First-principles data

PBEsol run on ordered Li0.5Na0.5PbCl3 (R3, no. 146) finished: directionally averaged hole effective mass (harmonic mean) = 2.015 m_0, median energy of optical excitations = 6.373 eV
r2SCAN+rVV10 run on thallium copper hafnium bromide (TlCu2HfBr8) (P-1, no. 2) finished: splitting between the top valence band and the next same-spin band = 0.20 eV
r2SCAN run on Ca3Cu5Ga6 intermetallic (Pmmn, no. 59) finished: g(EF) = 0.36 per eV per atom
r2SCAN run on manganese iron carbide (Mn2FeC) (P21/c, no. 14) finished: net spin moment = 0.51 μB per atom
PBEsol run on ordered Na0.5Li0.5CdI3 (Cm, no. 8) finished: bulk modulus B = 14 GPa
r2SCAN+rVV10 with HSE06 band edges run on P21/m Bi2In4S9(101)/Fd-3m Si(111) heterostructure, lattice match 3 finished: barrier height for holes going from the film to the substrate = -1.56 eV, barrier height for electrons going from the substrate to the film = -0.375 eV
PBEsol run on B11 TiAg (P4/nmm, no. 129), +2.4% shear deformation between [100] and [001] (remark: without LO-TO splitting) finished: ω_max(Γ) = 302 cm^-1
r2SCAN run on Sr2LaGa4 (Immm) finished: bulk modulus B = 42 GPa